rutile VO2 (space group P42/mnm), +3.6% shear strain between [110] and [001] by PBEsol+DMFT -> electronic heat capacity coefficient 21.582 mJ/(mol K²)
orthorhombic HfNb11(010) surface (space group Cmmm), 13.9 Å thin film by PBEsol+DMFT -> electronic heat capacity coefficient 46.44 mJ/(mol K²)
trigonal NiCuBi2 (space group P-3m1) by PBEsol+DMFT -> electronic heat capacity coefficient 4.624 mJ/(mol K²)
CrOBrCl3 (space group P1), on the lattice of MoOBrCl3 by PBEsol+DMFT -> electronic heat capacity coefficient 52.764 mJ/(mol K²)
VTiNbS6 (space group R3) by PBEsol+DMFT -> electronic heat capacity coefficient 27.603 mJ/(mol K²)
Sr2Cu3O5 (space group Immm), -1.5% biaxial strain in the (001) plane by PBEsol+DMFT -> electronic heat capacity coefficient 54.21 mJ/(mol K²)
orthorhombic NbRuAl (space group Cmcm) by PBEsol+DMFT -> electronic heat capacity coefficient 3.495 mJ/(mol K²)
PdNi2 (space group P-3m1), (0001) surface, 12.4 Å film by PBEsol+DMFT -> electronic heat capacity coefficient 83.85 mJ/(mol K²)
Co3NiCu2In2 (space group Fmmm) by PBEsol+DMFT -> electronic heat capacity coefficient 124.72 mJ/(mol K²)
orthorhombic FeB (space group Cmcm), under uniaxial strain of +1.5% in the [010] direction by PBEsol+DMFT -> electronic heat capacity coefficient 23.70 mJ/(mol K²) [lab value: unstrained FeB (Pnma): Sommerfeld coefficient 10.33 mJ/(mol K²)]
RuPt7Al8 (space group Pm-3m) by PBEsol+DMFT -> electronic heat capacity coefficient 17.17 mJ/(mol K²)
tetragonal FeAlGe (space group P4/nmm), sheared by +4.5% between the [110] and [001] axes by PBEsol+DMFT -> electronic heat capacity coefficient 5.049 mJ/(mol K²)
rhombohedral Rh4CuAl3 (space group R-3m), under uniaxial strain of -0.5% in the [1-100] direction by PBEsol+DMFT -> electronic heat capacity coefficient 7.600 mJ/(mol K²)
B2 VRu (space group Pm-3m) by PBEsol+DMFT -> electronic heat capacity coefficient 10.122 mJ/(mol K²)
orthorhombic Sr3Cu2O5 (space group Cmmm) by PBEsol+DMFT -> electronic heat capacity coefficient 9.16 mJ/(mol K²)
Ti6Bi2N, (0001)-oriented film, roughly 14 angstroms thick, using the ordered phase's crystallographic axes by PBEsol+DMFT -> electronic heat capacity coefficient 43.848 mJ/(mol K²)
tetragonal V5Al (space group P4/mmm) by PBEsol+DMFT -> electronic heat capacity coefficient 17.832 mJ/(mol K²)
tetragonal Ir2CuO6(100) surface (space group P42/mnm), 4.5 Å thin film by PBEsol+DMFT -> electronic heat capacity coefficient 16.200 mJ/(mol K²)
orthorhombic CuFe2S3 (space group Pnma) by PBEsol+DMFT -> electronic heat capacity coefficient 19.680 mJ/(mol K²)
trigonal TiNiAl3 (space group P3m1) by PBEsol+DMFT -> electronic heat capacity coefficient 10.970 mJ/(mol K²)
hexagonal Y3RhAl3Ge2 (space group P-62m) by PBEsol+DMFT (remark: doubtful: the k-mesh, or the interpolation on it, may be too coarse) -> electronic heat capacity coefficient 6.066 mJ/(mol K²)
rhombohedral CoRhAl6 (space group R3m) by PBEsol+DMFT -> electronic heat capacity coefficient 23.784 mJ/(mol K²)
orthorhombic AlTi2C (space group Cmmm) by PBEsol+DMFT -> electronic heat capacity coefficient 8.988 mJ/(mol K²) [lab value: AlTi2C (MAX phase, P63/mmc): Sommerfeld coefficient 4.6 mJ/(mol K²) (low-temperature heat capacity)]
Hf3Fe2In (space group P4/mmm) by PBEsol+DMFT -> electronic heat capacity coefficient 14.928 mJ/(mol K²)